We ran PBEsol on monoclinic O6V2Y (No. 12) and found that its conventional cell volume (Z = 2) is 253.8 Å³ and its volume per atom is 14.10 Å³.
When tetragonal CuHfPdPt (No. 119) is calculated with PBEsol, the unit cell volume is 120.7 Å³ and the number of formula units Z is 2.
We ran PBEsol on cubic BeHg3Te4 (No. 215) and found that its unit cell volume (Z = 1) is 247.1 Å³.
We ran r2SCAN on monoclinic GeMoSi3Ti (No. 5) and found that its volume of the conventional unit cell (Z = 2) is 169.4 Å³.
We ran r2SCAN on cubic gadolinium dodecaboride (GdB12) (No. 225) and found that its unit cell volume is 423.3 Å³ and its number of atoms in the cell is 52.
We ran PBE on orthorhombic As2GaIn2P (No. 44) and found that its volume of the conventional unit cell is 317.4 Å³ and its number of atoms in the cell is 12.
When Pd5Cu4Be9 (P4/mmm) is calculated with r2SCAN, the volume of the conventional unit cell is 189.5 Å³ and the number of atoms in the cell is 18.
We ran MACE-MPA-0 (machine-learned potential) on monoclinic BaO5SiZr (No. 15) and found that its cell volume V is 477.7 Å³, its number of atoms in the cell is 32 and its volume per atom is 14.93 Å³.
We ran r²SCAN+rVV10 on cubic AsIn4P3 (No. 215) and found that its unit cell volume is 209.0 Å³, its number of formula units Z is 1 and its volume per atom is 26.12 Å³.
We ran PBE on hexagonal Ga3In2Sc3 (No. 187) and found that its cell volume (8 atoms) is 173.1 Å³.
When Na4PaU3N8 (R-3m) is calculated with r2SCAN, the unit cell volume (hexagonal axes) is 729.6 Å³, the number of formula units Z is 3 and the volume per atom is 15.20 Å³.
When rhombohedral C6GeSi6Sn (No. 160) is calculated with r2SCAN, the unit cell volume (hexagonal axes, 42 atoms) is 515.4 Å³ and the volume per atom is 12.27 Å³.
When tetragonal GeSe4Zn2 (No. 121) is calculated with PBEsol, the volume of the unit cell (14 atoms) is 332.9 Å³.
We ran r²SCAN+U on monoclinic F8MoV2 (No. 12) and found that its unit cell volume (22 atoms) is 281.2 Å³.
When cubic AlBiO6Sr2 (No. 225) is calculated with PET-OMat-S (machine-learned potential), the conventional cell volume is 524.0 Å³, the number of atoms in the cell is 40 and the volume per atom is 13.10 Å³.
When Pd3PtSe8 (R-3) is calculated with r2SCAN, the unit cell volume (hexagonal axes, 36 atoms) is 726.4 Å³ and the volume per atom is 20.18 Å³.